compound, space group, theory, remark, energy given off on taking up O2 [eV per molecule]
Er₂NiSb₂, "R3m, no. 160", DFT (r2SCAN), the crystal is unstable, 9.98